PBEsol predicts that SrCa₅As₃At₃ [Cm] (at 6 GPa) has a wavenumber of the lowest-lying optical phonon at the Brillouin zone centre (negative if imaginary) of 56.32 1/cm, a direction-averaged optical dielectric constant of 7.721 and a mean long-wavelength refractive index of 2.779.